Simulation summary

Crystal & Symmetry & System & Theory & Result \\
\hline
orthorhombic Ga$_{4}$Al$_{2}$P$_{4}$S$_{3}$ & Imm2 & - & r2SCANh & static dielectric constant κ 9.2 \\
orthorhombic Na$_{2}$PtSe$_{2}$ (sodium platinum selenide) & Cmc2$_{1}$ & [010] axis strained by +2.4%, remaining dimensions unchanged & hybrid DFT (HSE06) & lowest q = 0 optical phonon frequency ν$_{opt}$ (minus sign if imaginary) 17.57 cm⁻¹ \\
tetragonal AgAlGeS$_{4}$ & I$\bar{4}$ & - & DFT (r2SCAN) & vibrational free energy at 50 K 43 meV/atom; vibrational free energy at 100 K 39 meV/atom; vibrational free energy at 200 K 22 meV/atom; vibrational free energy at 298 K -4 meV/atom; vibrational free energy at 600 K -125 meV/atom; vibrational free energy at 1000 K -344 meV/atom \\
hexagonal CaFe$_{2}$Ni$_{3}$ intermetallic & P6/mmm & - & DFT (PBEsol) & volume 13.7 Å3/atom \\
orthorhombic ZnPt$_{3}$O$_{6}$ (zinc platinum oxide) & Cmmm & - & GW (G₀W₀@r2SCAN) & calculated band gap 1.18 eV \\
Ag₂MgSiTe₄ & I-42m & p-type transport & HSE06 + SOC & max. power factor/τ (T = 300 K) 8.8 ×10¹⁰ W/(m K² s); max. power factor/τ (T = 600 K) 27 ×10¹⁰ W/(m K² s); max. power factor/τ (T = 900 K) 46 ×10¹⁰ W/(m K² s) \\
orthorhombic Ni$_{13}$Pt$_{3}$ intermetallic & Amm2 & - & r2SCAN + SOC & spin magnetization 0.70 T \\
L10 TiIr & - & [001] axis strained by -2.4%, remaining dimensions unchanged & TPSS & average DOS within approximately ±0.2 eV of the Fermi level 0.977 states/eV per atom; Fermi velocity averaged over the Fermi surface 4.254 10⁵ m/s; uniaxial stress (tension positive) -8.789 GPa \\